LiYPtPb (space group F-43m); DFT (PBEsol); volume of the unit cell (16 atoms): 305.8 Å³
LiCrBr4 (space group P2/m); vdW-DF-C09; volume of the unit cell: 140.1 Å³; number of atoms in the cell: 6
beta-MnO2 (space group P42/mnm); r2SCANh; cell volume V: 54.48 Å³; number of atoms in the cell: 6
Th2SnO2 (space group I4/mmm); r2SCAN meta-GGA; cell volume (10 atoms): 207.9 Å³
BaSr3Sn4O12 (space group Im-3m); rigid-ion Morse (force field); unit cell volume: 544.3 Å³; number of atoms in the cell: 40
distorted infinite-layer CaFeO2; r2SCAN+U; unit-cell volume (8 atoms): 102.5 Å³; volume per atom: 12.81 Å³
ZrSn3S6Se2 (space group C2/m); rev-vdW-DF2; cell volume V (Z = 2): 598.0 Å³
MoWIr4Ga2 (space group P4/mmm); PET-OMat-S (machine-learned potential); unit-cell volume: 117.4 Å³; number of atoms in the cell: 8; volume per atom: 14.68 Å³
Ti2NbMn4Al (space group P4/mmm); r2SCAN meta-GGA; unit-cell volume (Z = 1): 113.1 Å³
β-Sn3N4 (space group P63/m); MACE-MPA-0 (machine-learned potential); cell volume (14 atoms): 239.0 Å³; volume per atom: 17.07 Å³
MnAlSi (space group P4/nmm); r2SCAN meta-GGA; conventional cell volume (6 atoms): 71.52 Å³
Ag2CuAl (space group Pmmm); DFT-LDA; volume of the unit cell (4 atoms): 57.37 Å³
Ba2In2O5 (space group Ama2); r2SCAN+U; conventional cell volume (Z = 8): 1228 Å³
Hf4MoN4 (space group I4/m); PET-MAD-S 1.6 (machine-learned potential); conventional cell volume: 222.6 Å³; number of formula units Z: 2; volume per atom: 12.37 Å³
Na2BrI (space group Imma); r2SCAN meta-GGA; unit cell volume: 965.5 Å³; number of atoms in the cell: 32; volume per atom: 30.17 Å³
CaCrO4 (space group Cmcm); r2SCAN meta-GGA; unit cell volume: 327.4 Å³; number of atoms in the cell: 24
Mg2CdHgSe4 (space group I-4); HSE06 hybrid DFT; volume of the conventional unit cell: 443.7 Å³; number of formula units Z: 2; volume per atom: 27.73 Å³
C12H8AuN5O3 (space group C2); rVV10; unit cell volume (58 atoms): 657.0 Å³
BiSbSe4 (space group P-6m2); DFT (PBEsol); volume of the unit cell (Z = 1): 153.7 Å³
Sc6Cu23 (space group Fm-3m); r2SCAN meta-GGA; unit cell volume (116 atoms): 1603 Å³
Na2BiSbO4 (space group C2); DFT (PBE); conventional cell volume: 257.2 Å³; number of formula units Z: 2; volume per atom: 16.08 Å³
La2Ir2RuNi (space group C2/m); r2SCAN meta-GGA; cell volume (12 atoms): 219.3 Å³
PtB (space group Cmcm); r2SCAN meta-GGA; volume of the conventional unit cell: 86.51 Å³; number of formula units Z: 4
SnGeSi2O8 (space group Pm); DFT (PBEsol); unit cell volume: 111.2 Å³; number of atoms in the cell: 12; volume per atom: 9.264 Å³
TaRu2 (space group I41/amd); PET-OMat-S (machine-learned potential); volume of the conventional unit cell: 366.0 Å³; number of formula units Z: 8
RuSb (space group P63/mmc); r2SCAN meta-GGA; unit cell volume (4 atoms): 76.00 Å³
HoYN2 (space group R-3m); r2SCAN meta-GGA; unit-cell volume (hexagonal axes, 12 atoms): 173.6 Å³
Hf2InC MAX phase; r2SCAN meta-GGA; volume of the unit cell: 140.6 Å³; number of atoms in the cell: 8
Ni2In2Bi (space group P-3m1); r2SCAN meta-GGA; unit cell volume (Z = 2): 206.0 Å³
TiWMn2 (space group Fm-3m); r2SCAN meta-GGA; cell volume V: 208.3 Å³; number of formula units Z: 4
WPdNi2Ge2 (space group P4mm); PET-OMat-S (machine-learned potential); unit cell volume: 83.44 Å³; number of atoms in the cell: 6
RbAgO2 (space group Cmcm); MACE-MPA-0 (machine-learned potential); cell volume V: 351.9 Å³; number of atoms in the cell: 16